DFT results

AlAgLa2S5 (No. 36) by r²SCAN → highest polar longitudinal optical phonon frequency 475 cm^-1
Sr3NiPtO6 (R-3c) by r2SCAN+U and HSE06 → highest polar longitudinal optical phonon frequency 648 cm^-1
stannite Cu2ZnSiS4 (I-42m) by r²SCAN → highest polar longitudinal optical phonon frequency 528 cm^-1
YTiO3 (Cc) by r2SCAN+U and HSE06 → highest polar longitudinal optical phonon frequency 748 cm^-1